Calculated properties

MoO₆TiV₂ [R3, rhombohedral], (112̄0) biaxial strain, ε∥ = +2.4%, ε⊥ = 0 by GGA-PBEsol (remark: doubtful) => minimum optical phonon frequency ω_min at the Γ point (imaginary modes negative) 150.4 1/cm
AgAuF2 [C2/m] by r2SCAN+rVV10 => crystal density 9.65 g/cm³, cohesive energy per atom 3.10 eV atom⁻¹
Ga₂O₇Si₂ [C2/m, monoclinic], -3.6% axial strain along [001] at fixed cross-section by GGA-PBEsol => electron effective mass m* 0.39 m0
Si₂Te [P1̄, triclinic] by r2SCAN+D4 => volume per atom 25.7 A^3/atom
KCl(110) [Fm3̄m] grown on CuGaTe₂(110) [I4̄2d] by r2SCAN+rVV10 with HSE06 band edges => VBO (KCl relative to CuGaTe₂) -4.19 eV, CBO (KCl relative to CuGaTe₂) 1.20 eV
BeCdSe₂ [Pmn2₁, orthorhombic] by r²SCAN => minimum optical phonon frequency ω_min at the Γ point (imaginary modes negative) 40.13 1/cm
Cu₃GdO₈Pb₂Sr₂ [P4/mmm, tetragonal] by r²SCAN (remark: has imaginary modes) => softest phonon mode frequency (negative if unstable) -159 1/cm, highest phonon frequency ω_max 661 1/cm, highest Γ-point LO phonon wavenumber 653 1/cm
MgN₂Ta [P6₃/mmc, hexagonal] by r²SCAN (remark: the magnetic order is undecided) => maximum local moment m_max 0.25 μB, magnetization 0.20 T, unsigned degree of spin polarisation at EF 60 %, min(E_non-FM) − EFM 0.0 meV per magnetic atom
BP0.476As0.524O4 [I-4], random alloy by r²SCAN => average P–O nearest-neighbor distance 1.53 Å, average As–O nearest-neighbor distance 1.68 Å
Mg₂P₂Se₆ [C2/m, monoclinic] by r2SCAN+rVV10 => electron effective mass along b 0.44 m0, effective electron mass in the a direction 0.45 m0, electron effective mass perpendicular to the ab plane 2.5 m0
CaF₄Mg [C2/c, monoclinic], for T = 600 K by r²SCAN => 50% thermal conductivity accumulation frequency 86 1/cm, 90% thermal conductivity accumulation frequency 306 1/cm
C₁₄H₉BrN₂O₂ [P2₁, monoclinic] by r2SCAN+rVV10 => energy separation between the two highest valence bands 0.00 eV
Ni₄Pt₅Zn [P4/mmm, tetragonal] by r²SCAN => interband ε2 at 0.5 eV 84, interband ε2 at 0.75 eV 51, interband ε2 at 1 eV 36, interband ε2 at 1.25 eV 29, interband ε2 at 1.5 eV 30, interband ε2 at 2 eV 20
CuAu-type As₂GaIn by r2SCAN and r2SCAN+rVV10 => highest infrared-active longitudinal optical mode frequency 265 1/cm; vs expt.: Ga0.5In0.5As (alloy, F-43m): zone-centre LO phonon = 33.8 meV (film, 300 K, GaAs-like mode, infrared reflection)
Au(100) [Fm3̄m] deposited on BaSrTi₂O₆(110) [I4mm] [perovskite (100)] by r2SCAN+rVV10 => shortest nearest-neighbour distance across the interface 2.53 Å, interface dipole barrier 0.926 eV
O₈P₂RuSr [C2/m, monoclinic], Si at the P position, substitution level 1/6 by r²SCAN => total spin moment per cell 7 μB, maximum local spin moment 1.423 μB